First-principles data

At the DFT (PBEsol) level, Pb2RuGeO6 in I4/m shows a cell volume V of 236.6 Å³ and a number of formula units Z of 2.

According to DFT-LDA, HgScAu2Si2 in P-6m2 has a cell volume V of 105.1 Å³ and a number of formula units Z of 1.

According to r2SCAN+rVV10, IrTe2Cl in R3m has a cell volume V (hexagonal axes) of 334.8 Å³ and a number of atoms in the cell of 12.

At the PET-OMat-S (machine-learned potential) level, V3BC3 in Imm2 shows a cell volume V of 112.9 Å³ and a number of atoms in the cell of 14.

At the r2SCAN+rVV10 level, ScAuCu in Cmcm shows a cell volume V (Z = 4) of 204.4 Å³.

According to DFT-LDA, rock-salt CaO in Fm-3m has a cell volume V (Z = 4) of 104.5 Å³.

At the hybrid DFT (HSE06) level, BaAuSi2Ge in I4mm shows a cell volume V of 212.8 Å³, a number of atoms in the cell of 10 and a volume per atom of 21.28 Å³.

According to hybrid DFT (HSE06), Ti5Ga3 in Cmmm has a cell volume V of 253.6 Å³ and a number of formula units Z of 2.